Calculated properties

When Ba2NdInS5 (Cmc2_1, No. 36) is calculated with HSE06 (remark: 4f levels left out), the calculated lowest direct bandgap is 2.57 eV. We ran HSE06 on NaEu(SeO4)2 (P-1, No. 2) and found that its calculated lowest direct bandgap is 2.96 eV.